{"formula": "zircon-type hafnium(IV) silicate", "case": "N interstitial defect (N_i)", "xc": "r2SCAN with HSE06 band edges", "transition level below conduction band (+5/+4) [eV]": 7.09, "transition level below conduction band (+4/+3) [eV]": 6.94, "transition level above valence band (0/-1) [eV]": 3.04, "transition level below conduction band (0/-1) [eV]": 4.21}
{"formula": "Mg2Cd2Te3Se", "sg": "C2, monoclinic", "case": "Mg vacancy defect (Vac_Mg)", "xc": "DD-RSH-CAM", "remark": "further charges may be stable", "transition level below conduction band (+3/+2) [eV]": 2.70, "transition level above valence band (+2/0) [eV]": 0.76, "transition level below conduction band (+2/0) [eV]": 2.11, "transition level above valence band (0/-1) [eV]": 1.24, "transition level below conduction band (0/-1) [eV]": 1.64}